Compound, Space group, Case, Theory, Result, measured
AgAlS2, R3m, -, HSE06, electronic permittivity 6.36; refractive index 2.52; birefringence 0.191; reflectance below the gap 0.187; electronic polarisability 11.3 Å³ per formula unit, "AgAlS2 (chalcopyrite, I-42d): refractive index 2.3"
Sr4FeIrO8, Cmmm, -, HSE06, computed band gap 0.71 eV, -
CrNbO4, C2/m, "(110) surface, ending in O over O and Cr", r2SCAN+U, outer atoms move out from slab middle (O) -0.07 Å, -
InHS, C2/m, -, r2SCAN+rVV10 shifted to the HSE06 gap, refractive index at 589 nm (along b) 2.39; refractive index at 589 nm (at 4° from a) 2.41; refractive index at 589 nm (nearly perpendicular to the ab plane) 2.50, -